First-principles data

crystal; symmetry; method; result
monoclinic Y6O5F8; P2_1/c, No. 14; r²SCAN shifted to the HSE06 gap; "refractive index na at 589 nm 1.72; index of refraction for b-polarized light (589 nm) 1.75; refractive index nc at 589 nm 1.76"
BeZnSn2As4; I-42m; HSE06; "computed smallest direct gap 0.94 eV; computed E_gap with SO coupling 0.70 eV; mass density 5.35 g/cm3; energy relative to competing phases 4 meV per atom"